{"compound": "amorphous La₄₀O₆₀", "system": "substitutional cobalt on the lanthanum site, mean over sites", "method": "HSE06 hybrid DFT", "remark": "this method missed its lab check; a learned potential made the glass", "ε_vert(+1→0) − E_VBM [eV]": 1.91, "vertical charge transition level below the CBM, charge +1 to 0 [eV]": 2.85, "ε_vert(0→-1) − E_VBM [eV]": 3.12, "vertical charge transition level below the CBM, charge 0 to -1 [eV]": 1.63, "ε_vert(-1→0) − E_VBM [eV]": 0.59, "vertical charge transition level below the CBM, charge -1 to 0 [eV]": 4.17}